Calculated properties

Compound & Space group & Method & Remark & Result \\
\hline
Pb3SnO & Pm-3m, no. 221 & LAK & - & conventional cell volume 137.3 Å³; number of atoms in the cell 5; volume per atom 27.46 Å³ \\
Sr2SeS & P4/mmm, no. 123 & PBEsol & - & conventional cell volume (4 atoms) 113.2 Å³; volume per atom 28.30 Å³ \\
Ni2InSb & Pmma, no. 51 & MACE-MPA-0 (machine-learned potential) & - & conventional cell volume 141.2 Å³; number of formula units Z 2; volume per atom 17.65 Å³ \\
M'-type DyTaO4 & - & MACE-MPA-0 (machine-learned potential) & not the ground state & conventional cell volume (Z = 2) 151.2 Å³; volume per atom 12.60 Å³ \\